DFT results

Within r2SCAN, Be-doped diamond (C) with a dopant concentration of 10^18.82 cm⁻³, annealed at 700 °C after growth at 1100 °C and a hydrogen pressure of 10^−1 bar (remark: hydrogen from H2 or its compound with the anion, whichever gives it the lower chemical potential) is found to have a supersaturation in energy terms of 3.65 eV.